First-principles data

| Formula | Symmetry | Case | Functional | Remark | Result |
|---|---|---|---|---|---|
| Ag2CdSnSe3S | Cm | (010) surface | RPBE | relaxed again to a volume 10% larger than its try's | H adsorption energy (RPBE) 0.38 eV |
| largely disordered Pb3Mg deposited on a-Al2O3, interfacial oxygen 2 nm⁻² | - | - | r2SCAN | a learned potential made the glass | Φ_m of the separated electrode 4.157 eV; W_sep (unrelaxed) 2.189 J m⁻² |
| AuIn2Te4 | P3m1 | - | r2SCAN+rVV10 | - | interband contribution to ε_2 at 0.5 eV 12; interband contribution to ε_2 at 0.75 eV 11; interband contribution to ε_2 at 1 eV 9.8; interband contribution to ε_2 at 1.25 eV 12; interband contribution to ε_2 at 1.5 eV 11; interband contribution to ε_2 at 2 eV 8.8 |
| TlCd(NO2)3 | R3 | Cd vacancy | r2SCAN with HSE06 band edges | further charges may be stable | ZPL energy for electron capture by the -1 charge state 1.84 eV; structural relaxation energy after a defect of charge -1 captures an electron 1.32 eV; average phonon energy for electron capture in charge state -1 96 meV; classical barrier for nonradiative electron capture in the -1 charge state 0.05 eV |
| Ba5Ca | P-62m | - | HISS | - | average volume per atom 64 Å^3/atom |
| ZnHgSSe | P3m1 | biaxially strained by -1.5% in the (10-10) plane | M11 | - | computed bandgap energy 5.6 eV |
| TiNBr/GaSe van der Waals heterostructure | - | - | HSE06 with r2SCAN's spin-orbit shift | - | computed band gap of GaSe 2.98 eV; computed band gap of TiNBr 1.60 eV |
| SrBON | P21/c | - | r2SCAN | - | average Bader charge of Sr 1.59 e; average Bader charge of B 2.28 e; average Bader charge of O -1.61 e; average Bader charge of N -2.26 e |
| C10H15CaNO9P2(010) surface | P-1 | terminated by H over O, 3 H, H2O2, H, C2H and CaC4HO4, from the bulk band edges | r2SCAN+rVV10 | - | surface ionization potential 7.0 eV |
| NiSi in contact with InGaP2(110) | - | - | r2SCAN with HSE06 band edges | this method failed a lab check: a barrier's change between two contacts on one III–V crystal; this method failed a lab check: a barrier's change between two nitrides or other such compounds on Si or Ge | electron Schottky barrier 0.748 eV; hole Schottky barrier 0.985 eV |
| Sr6Bi2AsP | P21/c | - | r2SCAN+rVV10 | - | average Bader charge of Sr 1.39 e; average Bader charge of Bi -2.06 e; average Bader charge of As -2.10 e; average Bader charge of P -2.13 e |
| CuMoO3 | P-1 | - | r2SCAN+U | - | density 6.02 g/cc; decomposition energy (negative if stable) 83 meV per atom |